Simulation summary

RbTl$_2$Cr$_3$O$_{12}$ in C2/m was studied in r²SCAN+rVV10, where its Brillouin figure (n⁷p²/ρv)_max equals 853 10⁻⁹ m² s/kg, its pressure coefficient of the mean refractive index equals 45.35 10⁻³ per GPa, its largest stress-optical coefficient equals 25.55 per TPa and its largest longitudinal-mode acousto-optic figure of merit equals 104.31 10⁻¹⁵ s³/kg.
Within r²SCAN+rVV10, La$_2$OSeF$_2$ in R$\bar{3}$m is found to have a Brillouin figure (n⁷p²/ρv)_max of 98.0 10⁻⁹ m² s/kg, a pressure coefficient of the mean refractive index of 2.65 10⁻³ per GPa, a largest stress-optical coefficient of 8.22 per TPa and a largest longitudinal-mode acousto-optic figure of merit of 2.46 10⁻¹⁵ s³/kg.
Within r²SCAN+rVV10, TlLaSe$_2$ in R$\bar{3}$m is found to have a Brillouin figure (n⁷p²/ρv)_max of 2268.4 10⁻⁹ m² s/kg, a pressure coefficient of the mean refractive index of 28.85 10⁻³ per GPa, a largest stress-optical coefficient of 46.5 per TPa and a largest longitudinal-mode acousto-optic figure of merit of 88.56 10⁻¹⁵ s³/kg.
LiSr$_2$ReN$_4$ in P2$_1$/m was studied in r²SCAN+rVV10, where its Brillouin figure (n⁷p²/ρv)_max equals 219.3 10⁻⁹ m² s/kg, its pressure coefficient of the mean refractive index equals 6.60 10⁻³ per GPa, its largest stress-optical coefficient equals 5.06 per TPa and its largest longitudinal-mode acousto-optic figure of merit equals 3.60 10⁻¹⁵ s³/kg.
Lu$_2$Te$_4$O$_{11}$ in C2/c was studied in r²SCAN+rVV10, where its Brillouin figure (n⁷p²/ρv)_max equals 660.7 10⁻⁹ m² s/kg, its pressure coefficient of the mean refractive index equals 13.43 10⁻³ per GPa, its largest stress-optical coefficient equals 12.01 per TPa and its largest longitudinal-mode acousto-optic figure of merit equals 27.3 10⁻¹⁵ s³/kg.
chalcopyrite lithium aluminum telluride was studied in r²SCAN+rVV10, where its Brillouin figure (n⁷p²/ρv)_max equals 297.7 10⁻⁹ m² s/kg, its pressure coefficient of the mean refractive index equals 14.48 10⁻³ per GPa, its largest stress-optical coefficient equals 40.8 per TPa and its largest longitudinal-mode acousto-optic figure of merit equals 11.65 10⁻¹⁵ s³/kg.
Within r²SCAN+rVV10, Cs$_2$PdH$_4$ in P4$_2$/mnm is found to have a Brillouin figure (n⁷p²/ρv)_max of 278.6 10⁻⁹ m² s/kg, a pressure coefficient of the mean refractive index of 39.29 10⁻³ per GPa, a largest stress-optical coefficient of 15.7 per TPa and a largest longitudinal-mode acousto-optic figure of merit of 35.77 10⁻¹⁵ s³/kg.
Cd$_2$SbP$_2$Br in C2/c was studied in r²SCAN+rVV10, where its Brillouin figure (n⁷p²/ρv)_max equals 1363 10⁻⁹ m² s/kg, its pressure coefficient of the mean refractive index equals 18.92 10⁻³ per GPa, its largest stress-optical coefficient equals 38.78 per TPa and its largest longitudinal-mode acousto-optic figure of merit equals 34.69 10⁻¹⁵ s³/kg.
Cs$_3$SbS$_3$ in P2$_1$3 was studied in r²SCAN+rVV10, where its Brillouin figure (n⁷p²/ρv)_max equals 506 10⁻⁹ m² s/kg, its pressure coefficient of the mean refractive index equals 51.05 10⁻³ per GPa, its largest stress-optical coefficient equals 24.56 per TPa and its largest longitudinal-mode acousto-optic figure of merit equals 62.67 10⁻¹⁵ s³/kg.
Na$_2$LiAuTe$_2$ in C2/c was studied in r²SCAN+rVV10, where its Brillouin figure (n⁷p²/ρv)_max equals 3106.3 10⁻⁹ m² s/kg, its pressure coefficient of the mean refractive index equals 40.12 10⁻³ per GPa, its largest stress-optical coefficient equals 59 per TPa and its largest longitudinal-mode acousto-optic figure of merit equals 160.98 10⁻¹⁵ s³/kg.
rosiaite (lead metaantimonate) was studied in r²SCAN+rVV10, where its Brillouin figure (n⁷p²/ρv)_max equals 149 10⁻⁹ m² s/kg, its pressure coefficient of the mean refractive index equals 3.35 10⁻³ per GPa, its largest stress-optical coefficient equals 10.58 per TPa and its largest longitudinal-mode acousto-optic figure of merit equals 4.64 10⁻¹⁵ s³/kg.